Calculated properties

Crystal & Space group & System & Method & Remark & Result \\
\hline
Be3 Co2 Sc1 & #191 & - & r2SCAN & - & volume 11.1 Å³/atom \\
SiHS & Fdd2 & no spin & r2SCAN & - & calculated least direct gap 3.20 eV \\
Au1 C4 Li3 & #139 & - & DD-r2SCANH with spin-orbit coupling & - & calculated band gap 2.70 eV \\
Al2 In1 N3 & #164 & - & GW (G0W0@PBE) & - & calculated band gap 3.64 eV \\
loellingite FeAs$_2$ & - & - & PBEsol & - & mean width of the phonons, as a share of their frequency, at 300 K by the Boltzmann equation in PBEsol 0.3 %; lattice thermal conductivity in PBEsol at 300 K in the worst direction 36.68 W/(m K); ratio of the lattice thermal conductivity in PBEsol at 300 K in the best direction to that in the worst 1.1; lattice thermal conductivity in its best direction at 300 K by the Boltzmann equation in PBEsol 40.81 W/(m K); free path beyond which half of the heat is carried at 300 K by the Boltzmann equation in PBEsol 50.8 nm; mean lattice thermal conductivity with one isotope of each element at 300 K by the Boltzmann equation in PBEsol 38.40 W/(m K) \\
Cu5 Li2 S5 & #156 & spin-unpolarized & r2SCAN & - & density 4.29 g/cm³; cohesive energy 3.66 eV/atom; states at Fermi level 0.674 per eV per atom \\
B3 O3 P1 & #146 & - & r2SCAN & - & density 1.94 g/cm³; energy above competing phases 320 meV/atom; cohesive energy 5.99 eV/atom \\
ordered In$_{0.5}$Al$_{0.5}$P & #156 & under biaxial strain of +0.8% in the (0001) plane & PBE+SOC & doubtful & mean electron mass 0.37 m_e \\